Q: What does r²SCAN+rVV10 give for trigonal InSnO3 in P-31m, No. 162?
A: The unit cell volume (Z = 2) is 170.4 Å³.

Task: estimate the GGA-PBEsol result for AlYO3 in R-3.
Answer: unit-cell volume (hexagonal axes, 30 atoms) 335.8 Å³